Calculated properties

| Formula | Space group | Functional | Result |
|---|---|---|---|
| Ga₃Al₂BP₆ | P3m1, No. 156 | HSE06 | cell volume 227.8 Å³; number of formula units Z 1 |
| ZrRh | Pm-3m | PBE | cell volume 35.78 Å³; number of atoms in the cell 2 |
| Ti₄Pt₃NiSi₈ | Pm, No. 6 | r²SCAN | cell volume 242.4 Å³; number of atoms in the cell 16 |
| lithium platinate | C2/m, No. 12 | PBEsol | cell volume (Z = 4) 221.9 Å³; volume per atom 9.247 Å³ |
| Sr₂AgPd₃Al₄ | P4̄m2, No. 115 | PBEsol | cell volume 200.8 Å³; number of atoms in the cell 10 |
| Sr₄Sn₃O₁₀ | I4/mmm, No. 139 | rigid-ion Morse (force field) | cell volume (34 atoms) 480.0 Å³ |
| MgZn6O7 | Imm2 | rigid-ion Morse (force field) | cell volume 328.2 Å³; number of atoms in the cell 28 |
| ruthenium monoaluminide | R3̄m, No. 166 | MS2 | cell volume (hexagonal axes, 6 atoms) 82.69 Å³ |
| Cs₂AgMoF₆ | Fm3̄m, No. 225 | r2SCAN+U | cell volume (40 atoms) 733.6 Å³ |
| sodium acid fluoride | R3̄m, No. 166 | optB86b-vdW | cell volume (hexagonal axes, Z = 3) 142.5 Å³ |
| Tl₄In₂Cr₃HfTi₂Se₁₆ | P1̄, No. 2 | r²SCAN | cell volume (28 atoms) 767.5 Å³ |
| Ba₃Ni₃As₄ | Cmcm, No. 63 | r²SCAN | cell volume (Z = 8) 1974 Å³ |
| (O₂)₆Al₁₂(F₂)F₄₆ | P1̄, No. 2 | r2SCAN+rVV10 | cell volume (72 atoms) 846.0 Å³ |
| MoIr5 | Amm2 | SevenNet-0 (machine-learned potential) | cell volume (Z = 2) 176.4 Å³ |
| LiHg2InS4 | Pmn21 | PBEsol | cell volume 381.4 Å³; number of formula units Z 2; volume per atom 23.84 Å³ |
| Ti3Mn | Immm | PBEsol | cell volume (8 atoms) 117.5 Å³ |
| HfPt₂SSe₅ | P3m1, No. 156 | rev-vdW-DF2 | cell volume (Z = 1) 196.9 Å³; volume per atom 21.88 Å³ |
| CuMnTeO₆ | P4₂nm, No. 102 | HSE06 | cell volume 185.4 Å³; number of atoms in the cell 18; volume per atom 10.30 Å³ |
| Y4Ga2Sn3Ge | Cm | r²SCAN | cell volume (20 atoms) 491.2 Å³ |
| Pb₂Hg₅SeTe₆ | R3m, No. 160 | MACE-MPA-0 (machine-learned potential) | cell volume (hexagonal axes) 1274 Å³; number of formula units Z 3 |
| MoSeTe | R3m | SevenNet-0+D3(BJ) (machine-learned potential) | cell volume (hexagonal axes, 9 atoms) 200.9 Å³; volume per atom 22.32 Å³ |
| ordered InAs₀.₅Sb₀.₅ | P4̄m2, No. 115 | PBE | cell volume 131.9 Å³; number of atoms in the cell 4 |
| RbPdAs | C2/m | r2SCAN+rVV10 | cell volume 313.2 Å³; number of formula units Z 4 |
| Sc₂PtAu | Fm3̄m, No. 225 | r²SCAN | cell volume (Z = 4) 296.2 Å³; volume per atom 18.51 Å³ |